DFT results

In experiments on CuInSe2 (chalcopyrite, I-42d), the bulk modulus is 62 GPa. r²SCAN+rVV10 gives copper indium diselenide (space group P3m1, #156) a bulk modulus of 72 GPa.

EAM (force field) gives the (110) surface of Au3AgCu2 (space group P4/mmm) (8.0 Å film) a surface energy per unit area of 1.23 J m-2.